First-principles data

Compound & Space group & Method & Formation energy per atom [eV per atom] \\
\hline
TiAgAl2 & P4mm & PET-OMat-S (machine-learned potential) & -0.12 \\